Simulation summary

Yb3Mg3Ga2Ge [P-62m]
functional: r2SCAN meta-GGA
calculated band-gap energy: 0.00 eV